Simulation summary

We ran r2SCAN+SOC on Ba$_2$BeAs$_2$ [Cmc2$_1$, No. 36] and found that its volume of the unit cell is 616.2 Å³ and its number of formula units Z is 4.
We ran PET-OMat-S (machine-learned potential) on Sr2STe [P4/mmm] and found that its volume of the unit cell is 133.1 Å³ and its number of atoms in the cell is 4.